Crystal; Symmetry; System; Method; Result
Hf2InO; R3m; -; DFT-r2SCAN; "ρλ figure of merit for basal-plane transport 16.13 10⁻¹⁶ Ω m²; product of resistivity and electron mean free path along the c direction 18.34 10⁻¹⁶ Ω m²"
Hf4RhAg; P4/mmm; -; DFT-PBEsol; "ρλ figure of merit for basal-plane transport 12.70 10⁻¹⁶ Ω m²; product of resistivity and electron mean free path along the c direction 33.07 10⁻¹⁶ Ω m²; isotropic Poisson ratio (VRH) 0.315; polycrystalline longitudinal sound velocity 4.037 km/s; shear sound speed (polycrystalline) 2.096 km/s; θ_D from elastic constants 261.3 K"
GeLaPRh2; I4mm, #107; -; DFT-PBEsol; "ρλ figure of merit for basal-plane transport 16.34 10⁻¹⁶ Ω m²; product of resistivity and electron mean free path along the c direction 12.28 10⁻¹⁶ Ω m²; isotropic Poisson ratio (VRH) 0.271; polycrystalline longitudinal sound velocity 5.351 km/s; shear sound speed (polycrystalline) 3.001 km/s; θ_D from elastic constants 385.6 K"
Nb; Im-3m, #229; ε_[001] = +1.5%, uniaxial; DFT-r2SCAN; "ρλ figure of merit for basal-plane transport 3.955 10⁻¹⁶ Ω m²; product of resistivity and electron mean free path along the c direction 4.029 10⁻¹⁶ Ω m²; strain-induced change in total energy 2.309 meV atom⁻¹; uniaxial stress σ (positive in tension) 2.350 GPa"
AlAuTi; I4mm, #107; -; DFT-r2SCAN; "ρλ figure of merit for basal-plane transport 13.87 10⁻¹⁶ Ω m²; product of resistivity and electron mean free path along the c direction 12.76 10⁻¹⁶ Ω m²"